First-principles data

formula & space group & method & remark & result \\
\hline
CdO$_{7}$P$_{2}$Zn & C2, no. 5 & DFT (r2SCAN) & - & net moment per formula unit 0.00 μB \\
BaFeP$_{2}$Ru & I$\bar{4}$m2, no. 119 & DFT (r2SCAN) & - & net magnetic moment 0.00 μB/formula unit \\
Cr3Si & Pm-3n & DFT (PBEsol) & - & magnetic moment 0.00 μB per formula unit \\
MoCo3Ge4 & R3 & rMS-RPBEl & another spin order may be lower & net magnetic moment 2.35 μB/formula unit \\
AlCo$_{2}$La & Pmma, no. 51 & DFT (r2SCAN) & the magnetic order is undecided & total spin moment 0.00 μB per formula unit \\
Ag$_{3}$Ba$_{6}$Cu & P2$_{1}$/m, no. 11 & DFT (r2SCAN) & - & total magnetic moment 0.58 μB per formula unit \\
CoZn & P$\bar{6}$m2, no. 187 & DFT (PBE) & - & total magnetic moment per formula unit 1.31 μ_B \\
Ge$_{2}$Zr$_{3}$ & P4/mbm, no. 127 & DFT (r2SCAN) & - & total spin moment per formula unit 0.00 μB \\
BeFH & C2/m, no. 12 & r2SCAN+rVV10 & - & net magnetic moment 0.00 μB per formula unit \\
B$_{4}$MnW$_{3}$ & Pmm2, no. 25 & DFT (r2SCAN) & - & magnetic moment 2.68 μB/formula unit \\
B$_{5}$CsF$_{20}$Mg$_{2}$ & R3m, no. 160 & DFT (r2SCAN) & - & magnetic moment 0.00 μB/formula unit \\
Fe$_{2}$Pr & Fd$\bar{3}$m, no. 227 & mTASK & doubtful: the run may have ended in a false, metastable or unconverged electronic or spin state & total spin moment 6.2 μB per formula unit \\